DFT results

* Ir$_{2}$Pt [I4/mmm, No. 139]: r2SCAN bare plasma frequency ω$_{pl}$ 8.08 eV, √⟨v_F²⟩ 5.62 ×10⁵ m/s, λ × ρ$_{0}$ 4.50 ×10⁻¹⁶ Ω m², lowest free-carrier plasma energy 7.43 eV, largest principal plasma frequency 8.39 eV, ρλ product along the best axis 4.14 ×10⁻¹⁶ Ω m²
* orthorhombic samarium nickelate: PBEsol+DMFT at 600 K, paramagnetic (remark: 4f moments left out; 4f levels left out) effective mass enhancement from dynamical mean-field theory 2.83, DMFT electronic specific heat coefficient per formula unit 13.3 mJ/(mol K²), largest instantaneous local magnetic moment along one axis from DMFT 1.38 μ_B, maximum single-axis long-lived local moment of the paramagnetic phase from DMFT 0.64 μ_B, band gap of the paramagnetic state from DMFT 0.0 eV